PET-OMat-S (machine-learned potential) predicts that ordered In₀.₃₇₅Ga₀.₅Al₀.₁₂₅N (space group Pm) has a volume of the conventional unit cell of 209.9 Å³ and a number of atoms in the cell of 16.

DFT-r2SCAN predicts that TaNiSi (space group P6̄m2) has a volume of the unit cell (Z = 1) of 40.28 Å³ and a volume per atom of 13.43 Å³.

MACE-MPA-0 (machine-learned potential) predicts that Ba3ZnP2Se (space group P4/mmm) has a volume of the conventional unit cell (Z = 1) of 245.0 Å³.

DFT-HSE06 gives Zr₂As (space group P4/nmm) a unit cell volume of 117.4 Å³ and a number of formula units Z of 2.

HSEsol predicts that CaHfO₂ (space group R3m) has a cell volume V (hexagonal axes, 12 atoms) of 145.1 Å³.

DFT-PBEsol predicts that CaPb2Te3 (space group P-3m1) has a volume of the conventional unit cell of 196.9 Å³, a number of atoms in the cell of 6 and a volume per atom of 32.82 Å³.

vdW-DF3-opt2 predicts that Ca₂PdO₄ (space group Cmmm) has a unit-cell volume (Z = 2) of 200.3 Å³.

r2SCAN+U predicts that CuMnCrO₄ (space group P4₁22) has a unit cell volume (Z = 4) of 287.8 Å³.

DFT-r2SCAN predicts that Fe₄CoNi₃Pt₄ (space group Imm2) has a unit cell volume of 308.1 Å³ and a number of atoms in the cell of 24.

PET-MAD-S 1.6 (machine-learned potential) predicts that CaHgP (space group P-62m) has a unit cell volume (9 atoms) of 202.1 Å³.

rVV10 predicts that Sn₂GeZnO₄ (space group Pm) has a unit cell volume of 145.4 Å³ and a number of formula units Z of 1.

DFT-PBEsol gives ordered PbS₀.₆Se₀.₄ (space group C2/m) a unit cell volume (20 atoms) of 535.2 Å³ and a volume per atom of 26.76 Å³.

DFT-r2SCAN predicts that Ti₂CoCu (space group P4mm) has a volume of the unit cell of 55.33 Å³ and a number of formula units Z of 1.

DFT-PBEsol predicts that YAsTe (space group Pnma) has a unit-cell volume of 288.9 Å³ and a number of formula units Z of 4.

DFT-PBEsol gives Ba3CoN3 (space group P63/m) a volume of the unit cell (14 atoms) of 294.7 Å³.

r2SCAN+rVV10 predicts that MgHfN₂ (space group R3̄m) has a cell volume (hexagonal axes, Z = 3) of 133.4 Å³ and a volume per atom of 11.12 Å³.

DFT-HSE06 gives CsLiHgF₆ (space group P312) a volume of the conventional unit cell (9 atoms) of 171.8 Å³.

DFT-HSE06 gives Nb₂Ni (space group C2/m) a volume of the conventional unit cell (6 atoms) of 91.33 Å³.

r2SCAN+U gives LaTi₃O₆ (space group C2/m) a cell volume V of 271.6 Å³ and a number of atoms in the cell of 20.

MS0 gives Zr2Si (space group I4/mcm) a unit cell volume of 232.6 Å³, a number of atoms in the cell of 12 and a volume per atom of 19.38 Å³.

DFT-r2SCAN predicts that Cu4Mn3O8 (space group P2/m) has a volume of the conventional unit cell of 183.0 Å³ and a number of formula units Z of 1.

PET-OMat-S (machine-learned potential) gives TiRu₅CoAl₅ (space group I4̄m2) a unit cell volume of 323.4 Å³ and a number of formula units Z of 2.

DFT-PBEsol gives NaTaF6 (space group P42/mcm) a unit cell volume (Z = 2) of 226.3 Å³.

PET-OMat-S (machine-learned potential) gives BaCo₂Pb₂ (space group I4/mmm) a volume of the conventional unit cell (10 atoms) of 248.4 Å³.

PET-OMAD-S (machine-learned potential) predicts that ordered Sn₀.₈₇₅Ge₀.₁₂₅ (space group P4̄3m) has a unit cell volume (8 atoms) of 265.5 Å³.

DFT-PBEsol gives Lu2VBiO8 (space group I-4) a unit cell volume of 287.2 Å³ and a number of formula units Z of 2.

DFT-r2SCAN predicts that SrY₂Al₈C₈ (space group P2/m) has a volume of the conventional unit cell of 265.2 Å³, a number of atoms in the cell of 19 and a volume per atom of 13.96 Å³.

DFT-r2SCAN predicts that orthorhombic LaGaO₃ has a volume of the conventional unit cell of 236.4 Å³ and a number of formula units Z of 4.

DFT-HSE06 predicts that orthorhombic CsSnBr₃ (space group Pnma) has a unit cell volume (20 atoms) of 770.0 Å³.

r2SCAN+D3(BJ) gives ZrNbSn2Se8 (space group Pm) a cell volume (12 atoms) of 308.6 Å³.

DFT-PBEsol predicts that TaPF (space group Cmmm) has a unit cell volume of 191.4 Å³ and a number of formula units Z of 4.

DFT-HSE06 gives Nb₂VNi (space group Ama2) a conventional cell volume (16 atoms) of 238.1 Å³ and a volume per atom of 14.88 Å³.